Computed values

Formula; Space group; Theory; Result
monoclinic C11H4O3S2; P2_1, no. 4; r2SCAN+rVV10 shifted to the HSE06 gap; "theoretical energy difference ΔE (absorption onset minus band gap) 0.00 eV; direct-transition absorption onset at α = 10 × 10⁴ cm⁻¹ 2.01 eV; theoretical maximum power conversion efficiency of a 0.5 μm thick solar cell from direct absorption 27.3 %"
ScNbC2; P63/mmc; r2SCAN; ρλ along the worst axis 28.7 ×10⁻¹⁶ Ω m²
orthorhombic La3Rh2Pd2Ge4; Immm, no. 71; r2SCAN; "optical absorption per unit volume of a small spherical particle in water between 400 and 700 nm 20 μm²/μm³; optical absorption per unit volume of a small spherical particle in water between 700 and 1350 nm 6.8 μm²/μm³"
Pb (001)/LaB6 (111) stack; -; r2SCAN+rVV10; "separation work 0.72 J/m2; interfacial work of adhesion (bounded above by 2γ of the metal) 0.72 J/m2; contact angle 57 °; interface spacing 2.50 angstrom"